{"formula": "Bi₂CoSc₆", "sg": "P6̄2m", "xc": "PBEsol", "unit cell volume (Z = 1) [Å³]": 197.5}
{"formula": "cesium hexachloroselenate (Cs₂SeCl₆)", "sg": "Fm3̄m", "xc": "LDA", "unit cell volume [Å³]": 937.4, "number of formula units Z": 4}
{"formula": "Co₂LaAs₂", "sg": "Fmmm", "xc": "HSE12s", "remark": "doubtful", "unit cell volume [Å³]": 386.4, "number of atoms in the cell": 20}
{"formula": "Rb2NaMnH6", "sg": "P-3m1", "xc": "r2SCAN", "unit cell volume (10 atoms) [Å³]": 174.6}
{"formula": "Sc₈La", "sg": "I4/mmm", "xc": "r2SCAN", "unit cell volume [Å³]": 474.3, "number of formula units Z": 2, "volume per atom [Å³]": 26.35}
{"formula": "strontium orthostannate (Sr₂SnO₄)", "sg": "P4₂/ncm", "xc": "rigid-ion Morse (force field)", "remark": "doubtful", "unit cell volume [Å³]": 420.7, "number of formula units Z": 4, "volume per atom [Å³]": 15.03}
{"formula": "Ti2AlN", "sg": "R-3m", "xc": "PET-OMat-S (machine-learned potential)", "unit cell volume (hexagonal axes, Z = 3) [Å³]": 160.6}
{"formula": "WNb₅", "sg": "Cmmm", "xc": "PET-OMat-S (machine-learned potential)", "unit cell volume (Z = 2) [Å³]": 214.5, "volume per atom [Å³]": 17.88}